Calculated properties

Formula, Symmetry, Case, Functional, Volume [Å³/atom]
Sr2PdZn2P3, P63/mmc, -, DFT-r2SCAN, 21.1
perovskite strontium hafnium sulfide, -, -, DFT-r2SCAN, 23.3
Fr₂KYBr₆ (francium potassium yttrium bromide), Fm3̄m, -, r2SCAN+SOC, 41.1
intermetallic Ti₈AgPdZn₂, I4/mmm, +1% [001] uniaxial strain, r2SCAN+D3(BJ)-ATM, 16.1
intermetallic Zr₂WPd, P4/mmm, -, DFT-r2SCAN, 18.6
half-Heusler BiNiGd, -, -, DFT-r2SCAN, 22.8
intermetallic Ti₅PtZn₄, P4/mmm, -, DFT-r2SCAN, 15.4
intermetallic SrPdAg₄, P6̄m2, -2% (101̄0) biaxial strain, DFT-PBEsol, 19.7
MgCN₂ (magnesium carbodiimide), R3̄m, +2% (0001) biaxial strain, DFT (LDA), 11.0
Cu3PO4, P-43m, -, DFT-r2SCAN, 11.2
CuGaCrO₄ (copper gallium chromium oxide), P4₁22, -, r2SCAN+U, 10.2
SnAs₂O₅, C2/c, -, r2SCAN+rVV10, 12.9